{"compound": "Fe2Co3Ge", "space_group": "P-3m1", "system": "uniaxially strained by -2% along [0001]", "method": "PBEsol+DMFT", "maximum long-time d-shell magnetic moment in the paramagnetic phase [Bohr magnetons]": 2.558, "largest instantaneous d-electron local moment [Bohr magnetons]": 2.765}
{"compound": "BaPdS3", "space_group": "P6_3/mmc", "method": "PBEsol+DMFT", "maximum long-time d-shell magnetic moment in the paramagnetic phase [Bohr magnetons]": 0.000, "largest instantaneous d-electron local moment [Bohr magnetons]": 0.976}
{"compound": "HfMn2As2", "space_group": "I4/mmm", "method": "PBEsol+DMFT", "maximum long-time d-shell magnetic moment in the paramagnetic phase [Bohr magnetons]": 0.445, "largest instantaneous d-electron local moment [Bohr magnetons]": 1.935, "quasiparticle mass enhancement": 1.460}
{"compound": "TaTi", "space_group": "Pmmm", "system": "(1+1) SL", "method": "PBEsol+DMFT", "maximum long-time d-shell magnetic moment in the paramagnetic phase [Bohr magnetons]": 0.309, "largest instantaneous d-electron local moment [Bohr magnetons]": 1.648, "quasiparticle mass enhancement": 1.171}